compound & symmetry & theory & result \\
\hline
NaTiPO5 & C2/c & r2SCAN & cell volume 358.6 Å³; number of atoms in the cell 32 \\
Al$_2$PtPd & No. 123 & LDA & cell volume (Z = 1) 55.48 Å³ \\
Rb$_4$Ni$_7$Sn$_2$ & No. 166 & PBE & cell volume (hexagonal axes) 961.7 Å³; number of atoms in the cell 39 \\
Fr$_3$CuAg$_2$Sb$_2$ & No. 12 & r2SCAN & cell volume (Z = 2) 616.8 Å³ \\
ilmenite-type ZnSnO3 & R-3 & r²SCAN+rVV10 & cell volume (hexagonal axes) 338.7 Å³; number of formula units Z 6; volume per atom 11.29 Å³ \\
Li2CaPbBr6 & R3 & HSE06 & cell volume (hexagonal axes) 877.9 Å³; number of atoms in the cell 30 \\
CsCdBiBr$_6$ & No. 149 & HSE06 & cell volume (Z = 1) 383.2 Å³; volume per atom 42.57 Å³ \\
CoRhSi & Pnma & r2SCAN & cell volume 144.4 Å³; number of atoms in the cell 12 \\